Calculated properties

HSE06 hybrid DFT gives monoclinic Ce2C2Cl (C2/c) a maximum absolute local magnetic moment on Ce (atomic-sphere integration) of 0.91 μ_B.
r2SCAN meta-GGA predicts that tetragonal Ir3LaP (I4mm) has a DOS at the Fermi level (SOC included) of 0.58 per eV per atom and a cohesive energy with SOC of 6.11 eV atom⁻¹.
r2SCAN + spin-orbit coupling gives valence-band holes in triclinic SrB4O6F2 (P-1) (remark: The holes are so heavy that they may hop rather than move in bands, which the calculation assumes) a peak thermoelectric power factor per relaxation time at 300 K of 6.9 ×10¹⁰ W/(m K² s), a peak thermoelectric power factor per relaxation time at 600 K of 5.4 ×10¹⁰ W/(m K² s) and a peak thermoelectric power factor per relaxation time at 900 K of 4.9 ×10¹⁰ W/(m K² s).
r2SCAN shifted to the HSE06 gap gives monoclinic K2Pt(H2O2)(CN)4 (C2/c) a theoretical absorption onset relative to the band gap of 0.00 eV, a direct optical absorption onset E_onset at 10 μm⁻¹ of 2.46 eV, an α_direct at λ = 589 nm of 0.00 per μm and a limiting efficiency of a 0.5-micrometre-thick solar cell based on the direct absorption spectrum of 13.5 %.
r2SCAN meta-GGA predicts that tetragonal Zn2Ru2SrC (P4/mmm) has a resistivity × MFP, worst axis of 28.6 ×10⁻¹⁶ Ω m².
r2SCAN meta-GGA gives orthorhombic LiSrTa2O7H (Ama2) a spontaneous polarization Ps of 38.6 μC cm⁻², an upper limit of the energy barrier to polarisation reversal of 48.2 meV/atom, a potential-well depth of the polar phase (upper limit) of 48.2 meV/atom, an upper limit on the intrinsic ferroelectric switching field Esw of 24.3 MV/cm and an energy of the nonpolar reference structure relative to the polar phase of 48.2 meV/atom.
r2SCAN+rVV10 with HSE06 band edges predicts that a Be(0001) (P63/mmc) contact on CaS(100) (Fm-3m) (remark: this method failed a lab check: a barrier's change between two metals on one substrate) has a ΦBn of 1.92 eV and a ΦBp of 1.47 eV.
r2SCAN meta-GGA predicts that the (100) surface of monoclinic URbO3Cl (P21/m) (terminated by Rb over O) has an outward relaxation of surface Rb atoms relative to the slab center of -0.38 Å.
GFN1-xTB (tight binding) predicts that rhombohedral Al2Ga2BP5 (R3m) (remark: without LO-TO splitting) has a highest optical phonon frequency at Γ of 640 cm-1.
r2SCAN+rVV10 gives Pca21 ZrO2(110) on Fm-3m Au(110) (remark: this method missed its lab check) a bulk static εr of the film material along the surface normal of 24.4 and an optical dielectric constant of the film's bulk crystal along the film normal of 5.11.
r2SCAN meta-GGA gives YMgAu4Al2 (R-3m) an enthalpy of formation of -0.6 eV atom⁻¹.
r2SCAN meta-GGA gives TiTa35InSi17C18 (P3m1) a net magnetization of 0.0 μB per atom.
HSE06 hybrid DFT predicts that the Zn_Ga–V_Sb center in zinc-blende gallium antimonide (F-43m) (remark: the host may rearrange around Zn_Ga–v_Sb(-2)) has a (0/2−) thermodynamic transition level above the valence band edge of 0.55 eV and a (0/2−) thermodynamic transition level below the conduction band edge of 0.21 eV.
r2SCAN meta-GGA predicts that V2Pd (P4/nmm) (at 2 GPa) has an atomic volume of 14 Å³/atom.
r2SCAN meta-GGA predicts that Ag5In2Cl12 (P-1) has an atomic volume of 25 Å³/atom.
EV93 gives rhombohedral Al2In3P2As3 (R3m) a theoretical band gap of 1.0 eV.
r2SCAN+rVV10 with HSE06 band edges predicts that In_Zn in tetragonal zinc aluminum telluride (ZnAl2Te4) (I-4) (at the defect's most favorable μ limit) (remark: further charges may be stable) has a ΔEf(q = +1) with the Fermi energy at the VBM of -0.96 eV, a ΔEf(q = 0) with the Fermi energy at the VBM of 0.87 eV and a ΔEf(q = -1) with the Fermi energy at the VBM of 2.70 eV.
PET-OMAD-S (machine-learned potential) predicts that tetragonal GaPd2MgSr (I-4m2) has a Voigt–Reuss–Hill shear modulus of 23.57 GPa, an E_Hill of 63.77 GPa, an elastic constant C11 of 94.28 GPa, an elastic constant C12 of 53.66 GPa, an elastic constant C13 of 61.83 GPa and an elastic constant C33 of 112.8 GPa.
r2SCAN+U gives orthorhombic AcCoCsF6 (Imma) an atomic volume of 18 Å³/atom.
r2SCAN shifted to the HSE06 gap gives tetragonal BPSe4 (I-4) a static refractive index n(0) of 2.67, an ε∞ of 7.11, a n(589 nm) of 2.88, a long-wavelength birefringence of 0.137, a birefringence (λ = 589 nm) of 0.149 and a direct optical absorption onset E_onset at 1 μm⁻¹ of 2.77 eV.
r2SCAN meta-GGA predicts that monoclinic Al2Mg3N4 (C2/c) has a bulk-to-shear modulus ratio of 1.56, a longitudinal sound velocity vL of 9.10 km/s, a sound velocity vT (shear mode) of 5.35 km/s, an average sound velocity of 5.93 km/s, a θD of 799 K and a κL,min of 2.3 W/(m·K).
r2SCAN+rVV10 predicts that monoclinic C3H8N4O2 (P21/c) has an elastic stiffness C11 of 16.7 GPa, an elastic stiffness C12 of 6.7 GPa, an elastic stiffness C13 of 11.9 GPa, an elastic stiffness C22 of 32.6 GPa, an elastic stiffness C23 of 14.7 GPa and an elastic stiffness C33 of 23.4 GPa.
Boltzmann equation in PET-MAD, on a structure that the potential relaxed and DFT didn't gives hexagonal magnesium telluride (MgTe) (P63/mmc) (temperature: 300) a relative coherence contribution to the lattice thermal conductivity at 300 K (BTE, machine-learned potential) of 3.42 %, a four-phonon scattering fraction for heat-carrying phonons at 300 K (BTE, MLIP) of 7.8 %, a thermal-conductivity-weighted median phonon mean free path at 300 K from the BTE with a machine-learning interatomic potential of 15.1 nm, a lattice thermal conductivity along the a axis at 300 K from the Boltzmann transport equation with a machine learning interatomic potential of 3.07 W/(m·K), a phononic thermal conductivity κph parallel to the crystallographic b axis at 300 K from the BTE with a machine learning potential (MLP) of 3.07 W/(m·K) and a lattice contribution to the c-axis thermal conductivity at 300 K from Boltzmann transport theory with a machine learning potential (MLP) of 4.24 W/(m·K).
r2SCAN meta-GGA gives the Co 2p core level of La2Co3 (Cmce) (reference: CoTe2, in space group 164) an electron binding energy with the Fermi level taken as zero of 778.31 eV, a XPS binding energy shift of 0.25 eV, an initial-state core-level shift of 0.71 eV and a final-state part of the XPS binding energy shift of -0.45 eV.
r2SCAN+rVV10 gives orthorhombic ScAuBaSe3 (Cmcm) a hull distance of 65 meV/atom, a cohesive energy of the solid of 4.66 eV atom⁻¹, a mass per unit volume of 6.83 g/cc and a DFT+SOC formation energy of -1.597 eV atom⁻¹.
r2SCAN+rVV10 gives tellurite (tellurium dioxide) a minimum Te–O interatomic distance of 1.91 Å.
r2SCAN meta-GGA predicts that AgGa6Al12 (R-3) has an enthalpy of formation of 0.1 eV atom⁻¹.
r2SCAN+rVV10 predicts that triclinic C27H28AsI2PPd (P1) has a theoretical Eg^dir (with SOC) of 2.16 eV.
r2SCAN+U gives cubic In2MnO4 (Fd-3m) a ΔE to next VB (same spin) of 0.00 eV.
r2SCAN with HSE06 band edges predicts that Si on V's site in LaV3O9 (P21/m) (site 2e at 0.74 0.25 0.35) has a zero-phonon line (ZPL) for electron capture at q = 0 of 2.80 eV, a relaxation energy for electron capture in charge state 0 of 1.13 eV, an average vibrational quantum for electron capture by a centre of charge 0 of 72 meV, a lower-bound Huang-Rhys factor for capture of an electron by the defect with charge 0 of 15.6, a classical activation energy for non-radiative electron capture by a centre of charge 0 of 0.61 eV and a free-to-bound emission peak (radiative electron capture, initial q = 0) of 1.67 eV.
r2SCAN+rVV10 gives trigonal Y2PIBr (P3m1) an enthalpy of formation of -1.9 eV atom⁻¹.
r2SCAN+rVV10 gives monoclinic PdNb2S6 (C2/m) an energy barrier for interlayer sliding of 5.44 meV/Å² and a sliding energy barrier (higher value if there are two interlayer gaps) of 5.44 meV/Å².